Within optB88-vdW, hexagonal MnNi6Ga in P-6m2 is found to have an electronic DOS in a window of about ±0.2 eV centered on the Fermi energy of 1.112 states/eV per atom, a near-E_F spin polarization of -31.22 % and a maximum site-projected spin moment of 3.226 Bohr magnetons. Within r2SCAN+rVV10, triclinic Rb2Sb2Te5 in P-1 is found to have a heat of formation of -0.48 eV/atom. FePd6Cu2 in C2/m was studied in r2SCAN+SOC, where its m_orb(Cu) for M ∥ b equals 0.003 Bohr magnetons. Within r²SCAN, Cu2MnTi3Se8 in R-3m is found to have a PDOS(E_F) of copper 3d orbitals per eV per atom of Cu of 0.10, a PDOS(E_F) of manganese 3d orbitals per eV per atom of Mn of 0.22, a PDOS(E_F) of titanium 3d orbitals per eV per atom of Ti of 0.74 and a PDOS(E_F) of selenium 4p orbitals per eV per atom of Se of 0.13.